AgMoO3F (No. 11), mobile electrons by HSE06 + SOC => highest power factor over relaxation time (300 K) 13 ×10¹⁰ W/(m K² s), highest power factor over relaxation time (600 K) 30 ×10¹⁰ W/(m K² s), highest power factor over relaxation time (900 K) 33 ×10¹⁰ W/(m K² s)
SrCaSn (No. 62), holes by r²SCAN + SOC (remark: The undoped crystal's own electrons and holes change the coefficient by 10 μV/K or more up to 10¹⁸ per cm³ at 600 K and up to 10¹⁹ at 900 K, and the second set's often at heavier doping and lower temperature too. Those values, of which some even have their sign reversed, hang on the gap, and on giving electrons and holes the same relaxation time. r2SCAN usually makes a gap too narrow. HSE06 gives these bands a gap of 0.64 eV) => highest power factor over relaxation time (300 K) 5.4 ×10¹⁰ W/(m K² s), highest power factor over relaxation time (600 K) 12 ×10¹⁰ W/(m K² s), highest power factor over relaxation time (900 K) 18 ×10¹⁰ W/(m K² s)
CaPO3F·2H2O (P-1), electrons by r²SCAN + SOC => highest power factor over relaxation time (300 K) 3.0 ×10¹⁰ W/(m K² s), highest power factor over relaxation time (600 K) 8.4 ×10¹⁰ W/(m K² s), highest power factor over relaxation time (900 K) 15 ×10¹⁰ W/(m K² s)
M'-terbium tantalate, mobile electrons by r²SCAN + SOC => highest power factor over relaxation time (300 K) 10 ×10¹⁰ W/(m K² s), highest power factor over relaxation time (600 K) 21 ×10¹⁰ W/(m K² s), highest power factor over relaxation time (900 K) 27 ×10¹⁰ W/(m K² s)